Calculated properties

Calculations on Mg2ZnBe3As3H3 [R3, No. 146] with DFT-PBEsol yield a unit cell volume (hexagonal axes) of 458.6 Å³ and a number of atoms in the cell of 36.
With AM05, we obtain for LuNiGa [P-6m2, No. 187] a unit cell volume of 50.59 Å³ and a number of atoms in the cell of 3.
With DFT-PBEsol, we obtain for delta-WN [P-6m2] a cell volume of 20.16 Å³ and a number of atoms in the cell of 2.
Calculations on CuZn3SbO6 [R-3c, No. 167] with DFT-PBE yield a volume of the conventional unit cell (hexagonal axes, 66 atoms) of 849.9 Å³.
Calculations on FeAl [P4/mmm, No. 123] with DFT-r2SCAN yield a unit cell volume (2 atoms) of 25.56 Å³ and a volume per atom of 12.78 Å³.
With EAM (force field), we obtain for FeCo4Pd4Pt [Pmm2, No. 25] a conventional cell volume (Z = 1) of 131.1 Å³ and a volume per atom of 13.11 Å³.
With DFT-r2SCAN, we obtain for PdSi3As4 [I-42m, No. 121] a unit cell volume (Z = 2) of 341.0 Å³.
Calculations on MgZn3O4 [P3m1, No. 156] with DFT-r2SCAN yield a unit cell volume of 94.88 Å³ and a number of formula units Z of 1.